Within GFN1-xTB (tight binding), ordered Si0.5Ge0.5 (C2/m) (under 2 GPa pressure) is found to have a minimum optical phonon frequency ω_min at the Γ point (imaginary modes negative) of 59.85 cm^-1.